Simulation summary

LDA run on Ag2Mo2O7 (space group P-1) finished: volume of the unit cell (Z = 2) = 270.6 Å³, volume per atom = 12.30 Å³
PBEsol run on Rh8Fe (space group I4/mmm) finished: volume of the unit cell (18 atoms) = 239.0 Å³
PBEsol run on Ga6AlP4As3 (space group R3m) finished: volume of the unit cell (hexagonal axes) = 891.2 Å³, number of formula units Z = 3, volume per atom = 21.22 Å³
r2SCAN run on AgHg2GaS2Se2 (space group Cm) finished: volume of the unit cell = 406.2 Å³, number of atoms in the cell = 16, volume per atom = 25.39 Å³
SevenNet-l3i5 (machine-learned potential) run on Ba2ZrPbO6 (space group P4/mmm) finished: volume of the unit cell (Z = 1) = 159.2 Å³
r²SCANh run on Cd8Ga8BiP7S8 (space group P1) finished: volume of the unit cell (32 atoms) = 737.6 Å³, volume per atom = 23.05 Å³
PET-OMat-S (machine-learned potential) run on Na2CuO2 (space group Immm) finished: volume of the unit cell = 135.2 Å³, number of atoms in the cell = 10
MACE-MPA-0 (machine-learned potential) run on In2PSb (space group R-3m) finished: volume of the unit cell (hexagonal axes) = 299.4 Å³, number of formula units Z = 3, volume per atom = 24.95 Å³